Within TPSS, Ga2AlAs3 (I-4m2, no. 119) is found to have a volume of the unit cell (Z = 2) of 279.4 Å³.
Within SevenNet-0 (machine-learned potential), yttrium indium oxide (Pm, no. 6) is found to have a volume of the unit cell of 268.3 Å³, a number of atoms in the cell of 20 and a volume per atom of 13.42 Å³.
Within PET-OMAD-S (machine-learned potential), SrSc2TiO6 (P-3m1, no. 164) is found to have a volume of the unit cell of 127.8 Å³ and a number of formula units Z of 1.
Mn2FeCoAl8 (I4/mmm) was studied in MACE-MPA-0 (machine-learned potential), where its volume of the unit cell (Z = 2) equals 304.6 Å³ and its volume per atom equals 12.69 Å³.
Fe2CoNi (P4/mmm, no. 123) was studied in MACE-MPA-0 (machine-learned potential) (remark: doubtful: it relaxed to a cell whose proportions differ from the given one's by over 8%), where its volume of the unit cell equals 140.5 Å³ and its number of formula units Z equals 3.
Ti4Nb7Mo (I4/mmm, no. 139) was studied in PBEsol, where its volume of the unit cell equals 404.3 Å³ and its number of atoms in the cell equals 24.
Within PBE0, NaCl-type barium sulfide is found to have a volume of the unit cell of 263.1 Å³ and a number of atoms in the cell of 8.
Within PBEsol, W4CoNi (R-3m, no. 166) is found to have a volume of the unit cell (hexagonal axes, Z = 3) of 278.3 Å³ and a volume per atom of 15.46 Å³.
Within PBEsol, Sn4PSe3 (I4/mmm, no. 139) is found to have a volume of the unit cell (16 atoms) of 398.0 Å³.
Within r2SCAN, Cu4Zn3Al (I4/mmm, no. 139) is found to have a volume of the unit cell (16 atoms) of 200.6 Å³ and a volume per atom of 12.54 Å³.
Within r²SCANh, GaAlO3 (R32, no. 155) is found to have a volume of the unit cell (hexagonal axes) of 1079 Å³ and a number of formula units Z of 24.
SnSi2Ge (Cm, no. 8) was studied in PBEsol, where its volume of the unit cell equals 382.4 Å³ and its number of formula units Z equals 4.
HfMo2CN2 (I4mm, no. 107) was studied in r2SCAN, where its volume of the unit cell equals 132.3 Å³ and its number of formula units Z equals 2.
Within r²SCAN+rVV10, Ba2CaB2N4 (C2/m, no. 12) is found to have a volume of the unit cell of 1840 Å³ and a number of atoms in the cell of 108.
KLiTlAs (R3m, no. 160) was studied in LDA, where its volume of the unit cell (hexagonal axes) equals 312.8 Å³ and its number of formula units Z equals 3.
Within PBEsol, In3GaAs2Sb2 (Pmm2, no. 25) is found to have a volume of the unit cell of 239.0 Å³ and a number of formula units Z of 1.
CoNiCuAl2 (P3m1, no. 156) was studied in PBEsol, where its volume of the unit cell equals 64.44 Å³, its number of formula units Z equals 1 and its volume per atom equals 12.89 Å³.
Within r2SCAN, Sn3Te4 (C2/m) is found to have a volume of the unit cell (14 atoms) of 460.7 Å³ and a volume per atom of 32.91 Å³.
Within PET-OMat-S (machine-learned potential), CrFe2Pd (Fm-3m, no. 225) (remark: not the ground state) is found to have a volume of the unit cell of 210.3 Å³, a number of formula units Z of 4 and a volume per atom of 13.14 Å³.
YCoGa3Ge (I4mm) was studied in r2SCAN, where its volume of the unit cell equals 413.5 Å³ and its number of atoms in the cell equals 24.
germanium monosulfide (P63mc, no. 186) was studied in LDA, where its volume of the unit cell equals 93.29 Å³ and its number of formula units Z equals 2.
Within PBEsol, TiMo3Co8 (P-4m2, no. 115) is found to have a volume of the unit cell of 139.6 Å³, a number of formula units Z of 1 and a volume per atom of 11.63 Å³.
Ag2O (P42/mnm) was studied in PBEsol, where its volume of the unit cell (6 atoms) equals 91.48 Å³.
KCu2Se2 (I4/mmm) was studied in r2SCAN, where its volume of the unit cell (Z = 2) equals 214.3 Å³ and its volume per atom equals 21.43 Å³.